| compound | space group | case | method | remark | result | measured |
|---|---|---|---|---|---|---|
| Y8Mg | Fmmm | - | r²SCAN | - | states at the Fermi level per eV per atom of its element (Y 4d) 0.83 | - |
| Zn4O9As2 | P21/c | - | r²SCAN | - | hydrostatic bulk modulus 104 GPa | - |
| Te0.3333O0.6667 glass | - | W dopant on a Te site (WTe) | HSE | this method missed its lab check; a learned potential made the glass | standard deviation over sites of the vertical level above valence band (charge +1 to +2) 0.11 eV | - |
| C30H30N2O16Y2 | P-1 | - | r²SCAN+rVV10 | - | bulk modulus 22 GPa | - |
| Co5Au2Al6 | R-3m | - | r²SCAN | - | largest atomic moment 1.14 μB; magnetisation 0.00 T; size of the spin polarisation at Fermi level 0.00 %; lead of parallel spins over the best other order -42 meV per magnetic atom | - |
| LiPtSr2 | R3m | constrained to the Sr2PtZn lattice | optB86b-vdW | - | calculated band gap 0.0 eV | - |
| Nb5SnSe8 | C2/m | - | r²SCAN | - | wavelength (dip in reflectance) 450 nm; reflectance (dip in reflectance) 35 % | - |
| FeCuKCl5 | C2/c | - | r²SCAN with spin–orbit coupling | - | spin magnetisation 0.30 T | - |
| ZnPd8As2 | Cm | - | r²SCAN | - | bulk modulus 159 GPa | - |
| Ba2Mg2Bi3 | C2/m | - | r²SCAN+rVV10 | - | gap slope with pressure 17.7 meV/GPa; calculated gap slope with log volume -0.60 eV; calculated least direct gap slope with log volume -0.59 eV; hydrostatic bulk modulus 33.9 GPa | - |
| CaHg2 | P6/mmm | - | r²SCAN | - | formation energy -0.5 eV per atom | CaHg2 (phase not stated): formation enthalpy -169 kJ/mol (298 K, Knudsen effusion mass spectrometry) |
| CrFr4Te4 | I-42m | - | HSE | - | calculated band gap 1.2 eV | - |
| Pd6Fe | C2/m | - | r²SCAN | - | shear modulus 61 GPa; Young's modulus 165 GPa | - |
| Bi5AuCa8 | I-4 | neutral Bi interstitial (Bi(i)), relative to the pure elements, supercell of 28 atoms | MACE-MPA-0 (machine-learned potential) | - | formation energy -0.4 eV | - |
| PdNiTe | P4/nmm | - | r²SCAN, for the best-conducting or the mean polarisation | above a zero of ε1 at 2.30 eV that is too damped to count | energy of the lowest plasmon for the best-conducting or the mean polarisation 15.20 eV | - |
| Zn2Ni2Sr3As4 | P-3m1 | - | r²SCAN | - | states at the Fermi level per eV per atom of its element (Sr 4d) 0.17; states at the Fermi level per eV per atom of its element (Ni 3d) 1.34; states at the Fermi level per eV per atom of its element (Zn 3d) 0.003; states at the Fermi level per eV per atom of its element (As 4s) 0.009; states at the Fermi level per eV per atom of its element (As 4p) 0.31 | - |
| PdSbSe3 | P21/m | - | r²SCAN+rVV10 | - | nearest neighbours (Pd–Se) 2.56 Å; nearest neighbours (Sb–Se) 2.61 Å | - |
| C28H22N2Nd2O18 | P-1 | - | HSE | 4f levels left out | calculated band gap 4.1 eV | - |
| SnLi | P2/m | - | r²SCAN | - | elastic constant (C44) 20.1 GPa; elastic constant (C55) 23.0 GPa; elastic constant (C66) 19.4 GPa; elastic constant (C15) -0.5 GPa; elastic constant (C25) -3.3 GPa; elastic constant (C35) -3.4 GPa | - |
| IrC4N2H4Br2 | Cmmm | - | DFT-LDA | doubtful: a missing or small moment may come from starting with too little spin, or none | density of states within about 0.4 eV of the Fermi level 0.224 states/eV per atom | - |
| GaFeZr | Imma | - | r²SCAN | - | colour CIELAB (L*) 77; colour CIELAB (a*) 0.00; colour CIELAB (b*) 4; colour CIELAB (C*) 4 | - |
| PbBi2Te4/PtS2 heterobilayer | - | - | r²SCAN+rVV10 with HSE06 band edges | this method failed a lab check: barrier for holes | hole barrier from the lower sheet into the upper -1.25 eV | - |
| NaLi2PO4 | Pnma | electrons | HSE06 with spin–orbit coupling | - | Seebeck coefficient at 600 K (doping 1e+18 per cm³) -511 μV/K; Seebeck coefficient at 600 K (doping 1e+19 per cm³) -315 μV/K; Seebeck coefficient at 600 K (doping 1e+20 per cm³) -138 μV/K | - |
| VSb3P6O24 | R3 | - | r²SCAN+U | - | other spins edge below the valence band top 2.09 eV; other spins edge above the conduction band bottom 0.01 eV | - |
| Pa2CsCl8 | P-1 | - | r²SCAN+rVV10 | - | electron effective mass 13.00 electron masses | - |
| Ir6FeCr | P4/mmm | - | r²SCAN | - | absorption of a small sphere in water (400 to 700 nm) 7.6 μm²/μm³; absorption of a small sphere in water (700 to 1350 nm) 2.7 μm²/μm³ | - |
| Sn2As2Te5 | P-3m1 | n-type conduction | r²SCAN with spin–orbit coupling | The undoped crystal's own electrons and holes change the coefficient by 10 μV/K or more up to 10¹⁹ per cm³ at 300 K, up to 10²⁰ at 600 K and up to 10²⁰ at 900 K, and the second set's often at heavier doping and lower temperature too. Those values, of which some even have their sign reversed, hang on the gap, and on giving electrons and holes the same relaxation time. r2SCAN usually makes a gap too narrow | Seebeck coefficient at 300 K (doping 1e+18 per cm³) 105 μV/K; Seebeck coefficient at 300 K (doping 1e+19 per cm³) -113 μV/K; Seebeck coefficient at 300 K (doping 1e+20 per cm³) -110 μV/K | - |
| Ga9Rh4La11 | Cmmm | - | r²SCAN | - | states at the Fermi level per eV per atom of its element (La 5d) 0.67; states at the Fermi level per eV per atom of its element (La 4f) 0.11; states at the Fermi level per eV per atom of its element (Rh 4d) 0.36; states at the Fermi level per eV per atom of its element (Ga 4s) 0.025; states at the Fermi level per eV per atom of its element (Ga 4p) 0.61 | - |
| Y4SnSe2S | Imma | - | r²SCAN+rVV10 | - | unscreened plasma energy of free electrons 3.46 eV; least unscreened plasma energy over polarisations 3.24 eV; lowest plasmon 16.08 eV; sunlight absorbed by an opaque piece 56 %; daylight through a 10 nm film 48 %; width of hyperbolic range 0.00 eV | - |
| Sr2MoO5 | C2/m | - | r²SCAN | elastically unstable | density 4.24 g/cm³ | - |
| Y5InGa2 | I4/mcm | neutral O interstitial, 32-atom cell, from the pure elements | r²SCAN+D3(BJ)-ATM | - | formation energy -6.6 eV | - |
| LaK3O3 | Imma | - | r²SCAN | - | nearest neighbours (La–O) 2.23 Å; nearest neighbours (K–O) 2.60 Å | - |